Calculated properties

crystal; space group; system; functional; remark; result
Y3Zn2; Cmmm; -; DFT-r2SCAN; -; volume 26 Å3/atom
In4AsSb3; R3m; -; DFT-r2SCAN; -; minimum optical phonon frequency ω_min at the Γ point (imaginary modes negative) 29.68 cm^-1
NbNi9Sn2; P4/mmm; H_i center; DFT-r2SCAN; -; "E_b of one added H atom 0.15 eV; V(host + one H atom) − V(host) 1.9 Å³; M_tot(host cell + one H atom) − M_tot(host cell) 0.00 μB"
Co2AlSi2; P-3m1; -; DFT-r2SCAN; -; "Eliashberg coupling constant λ 0.16; partial λ of the lowest three phonon branches relative to λ_tot 23 %; T_c 0.00 K; T_c (anisotropic) 0.00 K; γ (with electron-phonon mass enhancement) 3.9 mJ/(K² mol of formula units); N_↑(E_F) + N_↓(E_F) 0.28 per eV per atom"
Cu2HfTe2S; C2/m; Hf vacancy, in the growth that favours it most; r²SCAN with HSE06 band edges; further charges may be stable; defect formation energy at mid-gap 2.13 eV
Ba3Mg; P4/mmm; -; DFT-r2SCAN; -; "400–700 nm absorption cross section per volume of a sphere in water in the small-particle limit 40 μm²/μm³; 700–1350 nm absorption cross section per volume of a sphere in water in the small-particle limit 9.1 μm²/μm³"
CdS2Zn; I-42d; T/K = 300; DFT-r2SCAN; -; "force from third-order IFCs as % of that from second-order IFCs at classical thermal displacements 22; 100 × τ_4ph⁻¹/τ_total⁻¹ for heat-carrying modes 20; Wigner coherence term as a percentage of total κ_L 1"
YSi/Si(001), with interfacial Se; -; -; r²SCAN with HSE06 band edges; this method failed its lab check; "φ_Bn 0.40 eV; φ_Bp 0.72 eV"
CaIn2Se4; I422; -; r²SCAN+rVV10; -; K_0 36 GPa
Cd4Se3Te; R3m; -; r²SCAN and r²SCAN+rVV10; -; low-frequency dielectric constant 10
F3GeH; P63; under an applied pressure of 8 GPa; rVV10; -; harmonic mean of the directional hole effective masses 2.223 m_0
AuGaLa4N; Cmcm; -; DFT-r2SCAN; -; "absolute value of eQV_zz/h at the nitrogen nucleus 1.11 MHz; max. NQR freq. (N) 0.848 MHz"